Computed values

When orthorhombic InNbO4 (Cmmm) is calculated with DFT-r2SCAN, the effective mass of electrons along the crystallographic c axis is 0.58 m_0, the a-axis electron effective mass is 0.78 m_0 and the electron effective mass along the b axis is 1.4 m_0.
When tetragonal AgMgAsO4 (I-4) is calculated with DFT-r2SCAN, the effective mass of conduction electrons within the a–b plane is 0.44 m_0 and the effective mass of electrons along the crystallographic c axis is 0.43 m_0.
When TmYCr2O8 (F222) is calculated with r²SCAN+U, the a-axis electron effective mass is 2.3 m_0, the electron effective mass along the b axis is 6.8 m_0 and the effective mass of electrons along the crystallographic c axis is 6.8 m_0.
When rhombohedral K2NaPu3O12 (R-3m) is calculated with DFT-r2SCAN, the effective mass of conduction electrons within the a–b plane is 1.6 m_0.
We ran r²SCAN+rVV10 on tetragonal In2SiTe (I-42d) and found that its effective mass of conduction electrons within the a–b plane is 0.068 m_0 and its effective mass of electrons along the crystallographic c axis is 0.078 m_0.
We ran r²SCAN+rVV10 on monoclinic BaAg2SiTe2Se2 (C2) and found that its electron effective mass at 16° from the normal to the bc plane is 0.34 m_0, its electron effective mass along the b axis is 0.49 m_0 and its effective electron mass at 16° to the c direction is 0.54 m_0.
We ran DFT-r2SCAN on FrCuH4 (C2/m) and found that its effective electron mass at 17° to the c direction is 0.45 m_0, its electron effective mass at 17° from the normal to the bc plane is 2.0 m_0 and its electron effective mass along the b axis is 2.1 m_0.
We ran DFT-r2SCAN on monoclinic Mg2Te3O8 (C2/c) and found that its effective mass m_n* for electrons 4° away from the a axis is 1.4 m_0, its electron effective mass along the b axis is 2.0 m_0 and its electron effective mass in a direction tilted 4 degrees from the perpendicular to the ab plane is 5.6 m_0.